DFT (PBEsol) predicts that ZnLi<sub>2</sub>Si [F-43m] has a unit-cell volume (Z = 4) of 213.6 Å³ and a volume per atom of 13.35 Å³.
MS2 predicts that Zn<sub>5</sub>STe<sub>4</sub> [R-3m] has a unit-cell volume (hexagonal axes) of 636.6 Å³ and a number of formula units Z of 3.
PET-OMat-S (machine-learned potential) gives Zr<sub>5</sub>C<sub>2</sub>N<sub>3</sub> [P-6m2] a cell volume V of 128.9 Å³ and a number of formula units Z of 1.
PBEsol+D3 gives MgZn2O3 [Immm] (remark: doubtful: it relaxed to a cell whose proportions differ from the given one's by over 8%) a unit cell volume of 123.2 Å³, a number of formula units Z of 2 and a volume per atom of 10.27 Å³.
DFT-LDA predicts that Ga<sub>2</sub>NiMn [Fm-3m] has a cell volume (Z = 4) of 184.5 Å³ and a volume per atom of 11.53 Å³.
r²SCAN+rVV10 gives Sc<sub>5</sub>Se<sub>4</sub> [I4/m] a volume of the conventional unit cell (Z = 2) of 412.7 Å³ and a volume per atom of 22.93 Å³.
DFT (PBEsol) predicts that ZnNaSb [P4/nmm] has a cell volume (6 atoms) of 142.9 Å³.
PET-OMat-S (machine-learned potential) predicts that In3As2Sb [P-3m1] has a volume of the conventional unit cell (6 atoms) of 152.7 Å³.
MS2 gives zinc-blende AlP a unit cell volume of 164.1 Å³ and a number of formula units Z of 4.
DFT (r2SCAN) predicts that BiCdBaF [P4/nmm] has a volume of the unit cell (Z = 2) of 215.8 Å³.
DFT (r2SCAN) gives Al<sub>4</sub>CaS<sub>7</sub> [Pmn2<sub>1</sub>] a unit cell volume (Z = 2) of 558.2 Å³.
DFT (r2SCAN) predicts that Be<sub>2</sub>Ni<sub>3</sub>Fe [P4/mmm] has a volume of the conventional unit cell of 57.12 Å³, a number of atoms in the cell of 6 and a volume per atom of 9.520 Å³.
MACE-MPA-0 (machine-learned potential) predicts that RuBiSb [P21/c] has a unit cell volume of 279.4 Å³, a number of atoms in the cell of 12 and a volume per atom of 23.28 Å³.
PET-OMat-S (machine-learned potential) predicts that Al<sub>4</sub>NiCoRu<sub>2</sub> [R-3m] has a unit cell volume (hexagonal axes, Z = 3) of 304.5 Å³.
DFT-LDA gives TaO<sub>2</sub> [P6<sub>3</sub>/mmc] a unit cell volume of 72.23 Å³ and a number of atoms in the cell of 6.
DFT (r2SCAN) predicts that Cd<sub>5</sub>Mg<sub>2</sub>Se<sub>2</sub>Te<sub>5</sub> [R3m] has a cell volume V (hexagonal axes, Z = 3) of 1375 Å³.
DFT (PBE) predicts that simple cubic Bi [Pm-3m] has a cell volume V (1 atom) of 35.21 Å³.
rev-vdW-DF2 gives W<sub>4</sub>NbS<sub>9</sub>Te [R3m] a volume of the conventional unit cell (hexagonal axes, 45 atoms) of 843.2 Å³ and a volume per atom of 18.74 Å³.
PET-OMat-S (machine-learned potential) predicts that Ru<sub>3</sub>AgNi<sub>2</sub>Pt<sub>2</sub> [Amm2] has a volume of the unit cell of 224.4 Å³ and a number of atoms in the cell of 16.
r²SCAN+rVV10 predicts that TaTiSi<sub>2</sub> [P4/mmm] has a cell volume V of 66.45 Å³, a number of atoms in the cell of 4 and a volume per atom of 16.61 Å³.
PET-OMAD-S+D3(BJ) (machine-learned potential) gives GaN a unit cell volume of 44.74 Å³, a number of atoms in the cell of 4 and a volume per atom of 11.18 Å³.
DFT (r2SCAN) gives GaTl<sub>2</sub>Cl<sub>9</sub> [C222<sub>1</sub>] a unit cell volume of 1523 Å³ and a number of formula units Z of 4.
MACE-MPA-0 (machine-learned potential) gives CuMoNbTi [F-43m] a unit cell volume of 248.4 Å³, a number of formula units Z of 4 and a volume per atom of 15.52 Å³.
r²SCAN+rVV10 gives Cs2HgGe4 [Pmmn] a cell volume V of 477.4 Å³, a number of atoms in the cell of 14 and a volume per atom of 34.10 Å³.
DFT (r2SCAN) predicts that InPt<sub>6</sub>Zr [P4/mmm] has a cell volume V (8 atoms) of 129.8 Å³ and a volume per atom of 16.22 Å³.
DFT (PBEsol) gives Ni<sub>9</sub>Lu<sub>2</sub>Mg [R3m] a unit cell volume (hexagonal axes, Z = 3) of 469.0 Å³.
DFT (r2SCAN) predicts that NiRhNb<sub>6</sub> [Pm-3] has a unit cell volume (Z = 1) of 133.4 Å³.
PET-MAD-S 1.6 (machine-learned potential) predicts that wurtz-stannite SnCdLi<sub>2</sub>S<sub>4</sub> has a cell volume (Z = 2) of 365.3 Å³ and a volume per atom of 22.83 Å³.
PET-MAD-S 1.6 (machine-learned potential) gives GaInAg<sub>2</sub>Ca<sub>4</sub> [R-3m] a unit cell volume (hexagonal axes, 24 atoms) of 617.4 Å³.
DFT (r2SCAN) gives ZnRuLa [P-62m] a unit cell volume (Z = 3) of 180.2 Å³.
DFT (PBEsol) gives Sn<sub>4</sub>AlLi<sub>3</sub>La<sub>2</sub> [P-4m2] a unit cell volume of 225.4 Å³ and a number of formula units Z of 1.
DFT (r2SCAN) predicts that Hg<sub>3</sub>Pd<sub>2</sub>K [P6/mmm] has a cell volume (6 atoms) of 142.0 Å³ and a volume per atom of 23.67 Å³.